First-principles data

Calculations on Tl3Ho (Pm-3m, cubic) with r2SCAN yield a states at Fermi level with spin-orbit coupling of 0.54 per eV per atom.

Calculations on Co3K2S4 (Fddd, orthorhombic) with r2SCAN yield an energy above hull of 28 meV/atom, a cohesive energy of 3.89 eV/atom and a density of 3.45 g/cm³.

With r2SCAN, we obtain for YIn(PO4)2 (I-4m2) (remark: without LO-TO splitting) a highest zone-center phonon frequency of 1074 cm-1.

With r2SCAN, we obtain for RuZr5Sb3 (P6_3/mcm, hexagonal) a mean Bader basin volume (Zr) of 16.1 Å³, a mean Bader basin volume (Ru) of 22.1 Å³ and a mean Bader basin volume (Sb) of 29.8 Å³.

With r2SCAN, we obtain for RbGaH2 (Pnma) a rms displacement at 298 K (Rb, a) of 0.157 Å, a rms displacement at 298 K (Rb, b) of 0.153 Å, a rms displacement at 298 K (Rb, c) of 0.166 Å, a rms displacement at 298 K (Ga, a) of 0.138 Å, a rms displacement at 298 K (Ga, b) of 0.108 Å and a rms displacement at 298 K (Ga, c) of 0.136 Å.

With r2SCAN, we obtain for IrRa3LiO6 (C2/c, monoclinic) a sizes of spin moments (with spin-orbit coupling, Ir) of 0.75 μB.

Calculations on AgBaSi6 (P4/mmm, tetragonal) with HSE06 yield a lowest optical phonon at the zone centre (negative if imaginary) of 44.76 cm⁻¹.

With r2SCAN, we obtain for Ir5Rh (P4/mmm, tetragonal) an elastic constant (C11) of 692 GPa, an elastic constant (C12) of 158 GPa, an elastic constant (C13) of 241 GPa, an elastic constant (C33) of 598 GPa, an elastic constant (C44) of 262 GPa and an elastic constant (C66) of 182 GPa.

With r2SCAN, we obtain for RuPtBi12Y2O24 (P-1, triclinic) (remark: the magnetic order is undecided) a largest atomic moment of 1.06 μB, a magnetisation of 0.03 T and a lead of parallel spins over the best other order of 0.0 meV per magnetic atom.

Calculations on AlYTeO6 (P-31c, trigonal) with r2SCAN yield an isochoric specific heat at 298 K of 0.465 J/(g K).

Calculations on Rh2Y (P6_3/mmc, hexagonal) with r2SCAN yield a mean Bader charge (Y) of 1.65 e and a mean Bader charge (Rh) of -0.82 e.

Calculations on a V_{O} center in orthorhombic perovskite yttrium orthoscandate (crystallographic site 8d, x/a = 0.19, y/b = 0.57, z/c = 0.69) with r2SCAN with HSE06 band edges (remark: further charges may be stable) yield a zero phonon line (hole capture at charge +1) of 3.25 eV, a relaxation energy (hole capture at charge +1) of 1.12 eV, a mean phonon energy (hole capture at charge +1) of 52 meV, a lower bound on the Huang Rhys factor (hole capture at charge +1) of 21.4, a classical barrier to nonradiative capture (hole capture at charge +1) of 1.02 eV and an emission peak if radiative (hole capture at charge +1) of 2.13 eV.